Calculated properties

With r2SCAN, we obtain for tetragonal Ni7GeAs2 in I4/mmm, No. 139 an energy above hull of 22 meV/atom, a cohesive energy of 4.44 eV/atom, a states at Fermi level of 0.39 per eV per atom, an unenhanced Sommerfeld coefficient of 9.2 mJ/(mol K²) and a density of 8.54 g/cm³.
Calculations on orthorhombic B5N3As2 in Imm2, No. 44 with PET-OMAD-S (machine-learned potential) yield a lowest optical phonon at the zone centre (negative if imaginary) of 178.0 cm⁻¹, a mean linear thermal expansion coefficient at 300 K of 4.834 10⁻⁶/K, a mean Grüneisen parameter at 300 K of 1.211, a heat capacity at constant pressure at 300 K of 135.2 J/(mol K) and an entropy at 298.15 K of 93.07 J/(mol K).
With r2SCAN+rVV10, we obtain for tetragonal LaCuBi2 in P4/nmm, No. 129 an energy above hull of 14 meV/atom, a cohesive energy of 4.02 eV/atom, a states at Fermi level of 0.31 per eV per atom, an unenhanced Sommerfeld coefficient of 2.96 mJ/(mol K²), a density of 9.77 g/cm³ and a formation energy with spin-orbit coupling of -0.637 eV/atom.
Calculations on orthorhombic Hf2TiO6 in Pbcn, No. 60 with r2SCAN, harmonic, at constant volume yield a harmonic heat capacity at 298 K by r2SCAN of 169.2 J/(mol K).
With PBEsol+DMFT, we obtain for tetragonal NiAu(001) surface in P4/nmm, No. 129 (13.9-Å-thick slab) an electronic heat capacity coefficient γ of 18.858 mJ/(mol K²).
In the lab, TiN (Fm-3m) shows a Sommerfeld coefficient of 2.5 mJ/(mol K²) (low-temperature specific heat). Calculations on rock-salt titanium(III) nitride (TiN) with PBEsol+DMFT yield an electronic heat capacity coefficient γ of 2.340 mJ/(mol K²).
Calculations on tetragonal Ti3WZn2 in P4/mmm, No. 123 with r2SCAN yield an energy above hull of 22 meV/atom, a cohesive energy of 4.33 eV/atom, a states at Fermi level of 0.73 per eV per atom, an unenhanced Sommerfeld coefficient of 10.26 mJ/(mol K²), a density of 8.08 g/cm³ and a formation energy with spin-orbit coupling of -0.168 eV/atom.
With PBEsol+DMFT, we obtain for tetragonal Co2PdSi2 in P4/mbm, No. 127 an electronic heat capacity coefficient γ of 8.530 mJ/(mol K²).
With r2SCAN, we obtain for cubic ZnCo2Te4 in Fd-3m, No. 227 an energy above hull of 71 meV/atom, a cohesive energy of 3.06 eV/atom, a states at Fermi level of 0.26 per eV per atom, an unenhanced Sommerfeld coefficient of 4.27 mJ/(mol K²), a density of 7.11 g/cm³ and a formation energy with spin-orbit coupling of -0.193 eV/atom.
With r2SCAN, we obtain for monoclinic BeSiAsP in Cc, No. 9 an isochoric heat capacity (50 K) of 10.4 J/(mol K), an isochoric heat capacity (100 K) of 30.8 J/(mol K), an isochoric heat capacity (200 K) of 61.6 J/(mol K), an isochoric heat capacity (298 K) of 78.0 J/(mol K), an isochoric heat capacity (600 K) of 93.2 J/(mol K) and an isochoric heat capacity (1000 K) of 97.2 J/(mol K).
With PET-MAD, harmonic, at constant volume, on a structure that the potential relaxed and DFT didn't, we obtain for hexagonal Co2NbSi in P6_3/mmc, No. 194 a harmonic heat capacity at 298 K by a learned potential of 88.8 J/(mol K).
Calculations on a film with its surfaces parallel to the (111) planes of Ti6In2N (approximately 10 Å thick, indexed in the unit cell of the ordered structure) with PBEsol+DMFT yield an electronic heat capacity coefficient γ of 44.613 mJ/(mol K²).
Calculations on UFe2Zn20 in Fd-3m with r2SCAN yield an energy above hull of 33 meV/atom, a cohesive energy of 1.98 eV/atom, a states at Fermi level of 0.32 per eV per atom, an unenhanced Sommerfeld coefficient of 17.2 mJ/(mol K²), a density of 8.09 g/cm³ and a formation energy with spin-orbit coupling of -0.054 eV/atom.
Calculations on rhombohedral MgB in R-3m, No. 166 with PBEsol yield a lowest optical phonon at the zone centre (negative if imaginary) of 201.7 cm⁻¹, a mean linear thermal expansion coefficient at 300 K of 9.306 10⁻⁶/K, a thermal expansion coefficient across the c axis at 300 K of 7.202 10⁻⁶/K, a thermal expansion coefficient along the c axis at 300 K of 13.52 10⁻⁶/K, a mean Grüneisen parameter at 300 K of 1.070 and a heat capacity at constant pressure at 300 K of 36.10 J/(mol K).
Calculations on trigonal LiMn3S4F2 in P-3m1, No. 164 with r2SCAN+rVV10 yield an energy above hull of 176 meV/atom, a cohesive energy of 4.09 eV/atom, a states at Fermi level of 0.23 per eV per atom, an unenhanced Sommerfeld coefficient of 5.4 mJ/(mol K²) and a density of 3.55 g/cm³.
With r2SCAN, we obtain for tetragonal Ba3ZnON2 in P4/mmm, No. 123 a vibrational entropy (50 K) of 35.7 J/(mol K), a vibrational entropy (100 K) of 95.9 J/(mol K), a vibrational entropy (200 K) of 184.8 J/(mol K), a vibrational entropy (298 K) of 245.0 J/(mol K), a vibrational entropy (600 K) of 360.5 J/(mol K) and a vibrational entropy (1000 K) of 448.0 J/(mol K).
Calculations on trigonal Mn9Co2Pt in P-3m1, No. 164 with PBEsol+DMFT yield an electronic heat capacity coefficient γ of 83.34 mJ/(mol K²).
With r2SCAN, harmonic, we obtain for tetragonal Cu3BS4 in I-42m, No. 121 a ratio of the lowest phonon gap's upper edge to its lower (1 if there is no gap) by r2SCAN of 1.43, a zero-point energy by r2SCAN of 50.5 meV per atom and a vibrational entropy at 298 K by r2SCAN of 200.8 J/(mol K).
Calculations on LaGaOSe2 in Pca21 with r2SCAN yield an isochoric heat capacity (50 K) of 38.0 J/(mol K), an isochoric heat capacity (100 K) of 74.5 J/(mol K), an isochoric heat capacity (200 K) of 104.5 J/(mol K), an isochoric heat capacity (298 K) of 114.5 J/(mol K), an isochoric heat capacity (600 K) of 122.0 J/(mol K) and an isochoric heat capacity (1000 K) of 123.5 J/(mol K).
In experiments on YVO4 (I41/amd), the linear thermal expansion coefficient is 7.3 10⁻⁶/K and the heat capacity is 115 J/(mol K) (zircon, 298 K). Calculations on zircon-type yttrium vanadate (YVO4) with PBEsol yield a mean linear thermal expansion coefficient at 300 K of 3.817 10⁻⁶/K, a mean Grüneisen parameter at 300 K of 0.665, a heat capacity at constant pressure at 300 K of 111.78 J/(mol K) and an entropy at 298.15 K of 115.50 J/(mol K).
Calculations on triclinic VAu3Al in P-1, No. 2 with r2SCAN yield an energy above hull of 16 meV/atom, a cohesive energy of 3.97 eV/atom, a states at Fermi level of 0.38 per eV per atom, an unenhanced Sommerfeld coefficient of 4.50 mJ/(mol K²), a density of 13.65 g/cm³ and a formation energy with spin-orbit coupling of -0.285 eV/atom.
Calculations on monoclinic Ca3NpPu2N6 in C2/m, No. 12 with r2SCAN yield an energy above hull of 0.0 meV/atom, a cohesive energy of 5.30 eV/atom, a states at Fermi level of 0.10 per eV per atom, an unenhanced Sommerfeld coefficient of 2.9 mJ/(mol K²), a density of 8.50 g/cm³ and a formation energy with spin-orbit coupling of -1.495 eV/atom.
Calculations on Mg8Ag2Sn in Imm2 with r2SCAN yield an energy above hull of 65 meV/atom, a cohesive energy of 2.16 eV/atom, a states at Fermi level of 0.31 per eV per atom, an unenhanced Sommerfeld coefficient of 8.0 mJ/(mol K²), a density of 3.77 g/cm³ and a formation energy with spin-orbit coupling of -0.101 eV/atom.
Calculations on monoclinic Y2CuIn3 in Cm, No. 8 with r2SCAN yield an energy above hull of 33 meV/atom, a cohesive energy of 3.74 eV/atom, a states at Fermi level of 0.48 per eV per atom, an unenhanced Sommerfeld coefficient of 6.72 mJ/(mol K²) and a density of 6.91 g/cm³.